VCa$_{2}$O$_{3}$ (No. 12) (start: HSE06) was studied in spin-polarised G0W0@HSE06, where its energy of the lowest unoccupied d state relative to the CBM (G0W0 on HSE06) equals 0.15 eV.